Zirconium incorporated on the lanthanum sublattice in La2SiO5 (C2/c) (Wyckoff site 8f, x = 0.15, y = 0.12, z = 0.83) was studied in r2SCAN with HSE06 band edges, where its (+/0) defect level above the top of the valence band equals 5.34 eV, its (+/0) defect level below the bottom of the conduction band equals 0.94 eV, its (0/−) defect level above the top of the valence band equals 6.03 eV and its (0/−) defect level below the bottom of the conduction band equals 0.25 eV. An oxygen self-interstitial in Ca4LaO(BO3)3 (Cm) was studied in hybrid DFT (HSE06), where its (+/0) defect level above the top of the valence band equals 0.31 eV, its (+/0) defect level below the bottom of the conduction band equals 5.75 eV, its (0/2−) defect level above the top of the valence band equals 2.47 eV and its (0/2−) defect level below the bottom of the conduction band equals 3.59 eV.